At the r²SCAN level, La₂Fe₂Al [P4/mbm] shows a hyperbolic bandwidth of 0.00 eV and a mean ε2 over 800–2500 nm (interband only, no Drude term) of 43.

According to r²SCAN, MgPd2Ga2 [P4/mbm] has a hyperbolic bandwidth of 0.00 eV and a mean ε2 over 800–2500 nm (interband only, no Drude term) of 27.